We ran r²SCAN on tetragonal intermetallic SrMg2In2 (P4/nmm, #129) and found that its L* is 78, its CIE 1976 a* coordinate is 4, its CIELAB b* (+ yellow, − blue) is -5 and its chroma (C*ab) is 6.

When Ni5Al6 (Immm) is calculated with r²SCAN, the L* is 70, the CIE 1976 a* coordinate is 0.00, the CIELAB b* (+ yellow, − blue) is -1 and the chroma (C*ab) is 1.

We ran r²SCAN on ZrNi4B (P6/mmm) and found that its L* is 83, its CIE 1976 a* coordinate is 0.00, its CIELAB b* (+ yellow, − blue) is 4 and its chroma (C*ab) is 4.

We ran r²SCAN on V3WCr2 (P4/mmm) and found that its L* is 80, its CIE 1976 a* coordinate is -1, its CIELAB b* (+ yellow, − blue) is 0.00 and its chroma (C*ab) is 1.

We ran r²SCAN on tetragonal intermetallic La2Pd5Sn (I4mm, #107) and found that its L* is 75, its CIE 1976 a* coordinate is 0.00, its CIELAB b* (+ yellow, − blue) is 5 and its chroma (C*ab) is 5.

When orthorhombic intermetallic Zr2Zn3Sn (Fmmm, #69) is calculated with r²SCAN, the L* is 74, the CIE 1976 a* coordinate is 3, the CIELAB b* (+ yellow, − blue) is 4 and the chroma (C*ab) is 5.

When Zr2Rh4In3 (C2/m) is calculated with r²SCAN, the L* is 77, the CIE 1976 a* coordinate is -2, the CIELAB b* (+ yellow, − blue) is 2 and the chroma (C*ab) is 3.